Computed values

r²SCAN predicts that NbBS [R-3m, rhombohedral] has a conventional cell volume (hexagonal axes, Z = 6) of 262.3 Å³.